First-principles data

[r²SCAN] TaNbNi4Zn2 in P4/mmm: conventional cell volume = 103.0 Å³, number of atoms in the cell = 8
[r²SCAN+rVV10] Er3ScS6 in P21/m: unit cell volume (20 atoms) = 427.4 Å³, volume per atom = 21.37 Å³
[r²SCAN] monoclinic Dy2O3 in C2/m: cell volume (Z = 6) = 410.1 Å³
[r²SCAN+rVV10] orthorhombic KZr2Te6 in Amm2, #38: volume of the unit cell = 563.4 Å³, number of formula units Z = 2
[r²SCAN] Pt5Cu in P-62m: unit-cell volume (Z = 1) = 89.10 Å³
[r²SCAN+rVV10] Cd2GeI4Cl2 in P-3m1: cell volume V = 287.0 Å³, number of atoms in the cell = 9
[PBE+D3(BJ)] CdSiN2 in P-6m2: conventional cell volume (Z = 1) = 57.81 Å³, volume per atom = 14.45 Å³
[GGA-PBEsol] rhombohedral Y2PtSnO6 in R-3, #148: volume of the unit cell (hexagonal axes, 30 atoms) = 409.2 Å³
[r²SCAN] rhombohedral aluminium fluoride: unit cell volume (hexagonal axes, Z = 6) = 258.0 Å³
[r²SCAN+rVV10] BaMgBiF in P4/nmm: unit cell volume (Z = 2) = 211.2 Å³
[r²SCAN] Ti9C2N4 in P-3c1: unit-cell volume (30 atoms) = 341.7 Å³, volume per atom = 11.39 Å³
[r²SCAN+U] monoclinic Sr2HoMoO6 in P21/c, #14: unit cell volume (Z = 2) = 276.4 Å³, volume per atom = 13.82 Å³
[r²SCAN] KBa2InBr6 in R3: volume of the conventional unit cell (hexagonal axes, Z = 3) = 1280 Å³
[r²SCAN] Na5LuW4O16 in C2/m: cell volume = 758.7 Å³, number of formula units Z = 2
[EAM (force field)] Ta3WMo2 in P4/mmm: unit-cell volume = 100.4 Å³, number of formula units Z = 1
[r²SCAN] half-Heusler ZrNiSi: conventional cell volume (12 atoms) = 194.5 Å³, volume per atom = 16.21 Å³
[HISS] GaInAl2O6 in P-3m1: unit-cell volume = 99.89 Å³, number of atoms in the cell = 10, volume per atom = 9.989 Å³
[HSE] monoclinic Tl2PbI3Cl in Cm, #8: volume of the conventional unit cell = 643.8 Å³, number of atoms in the cell = 14
[PET-MAD-S 1.6+D3(BJ) (machine-learned potential)] orthorhombic Cd2Zn2S3Se in Pmm2, #25: unit-cell volume = 181.9 Å³, number of atoms in the cell = 8
[GFN1-xTB (tight binding)] tetragonal CoNiSi4 in P4/nmm, #129: unit-cell volume (12 atoms) = 171.5 Å³
[HSE06+D3] monoclinic HgTeS2 in C2/m, #12: unit cell volume (8 atoms) = 202.4 Å³
[PET-OMat-S (machine-learned potential)] trigonal ZrTaC2 in P-3m1, #164: volume of the unit cell = 144.9 Å³, number of atoms in the cell = 12
[r²SCAN+rVV10] monoclinic tricalcium tungstate in P21/c, #14: cell volume (20 atoms) = 254.2 Å³, volume per atom = 12.71 Å³
[r²SCAN+rVV10] orthorhombic CsPbCl3 in Pnma: unit-cell volume (Z = 4) = 691.2 Å³
[GGA-PBE] cubic barium selenate in F-43m, #216: unit-cell volume (Z = 4) = 459.7 Å³, volume per atom = 19.15 Å³
[GGA-PBEsol] tetragonal lanthanum niobate in I41/amd, #141: unit cell volume (24 atoms) = 388.8 Å³
[r²SCAN] rhombohedral InSc3O6 in R3, #146: unit-cell volume (hexagonal axes, Z = 3) = 358.6 Å³
[MACE-MPA-0 (machine-learned potential)] In6Ga2Te7S in Amm2: unit cell volume (32 atoms) = 1024 Å³
[r²SCAN] orthorhombic MoRu6Al5 in Immm, #71: unit cell volume (24 atoms) = 324.5 Å³, volume per atom = 13.52 Å³
[HSE] tetragonal CsNa4CuO2Se in P4/mmm, #123: unit cell volume (Z = 1) = 212.8 Å³, volume per atom = 23.64 Å³
[r²SCAN] Rb5DyO4 in Pbca: cell volume = 1984 Å³, number of atoms in the cell = 80
[r²SCAN] hexagonal NbMoB4 in P6/mmm, #191: unit cell volume = 53.82 Å³, number of atoms in the cell = 6, volume per atom = 8.970 Å³